| compound | symmetry | functional | ΔHf [eV per atom] |
|---|---|---|---|
| B82-Zr2Al | No. 194 | PBEsol | -0.4 |
| tetragonal LaAu2ZnSb (lanthanum gold zinc antimonide) | No. 129 | MACE-MPA-0 (machine-learned potential) | -0.6 |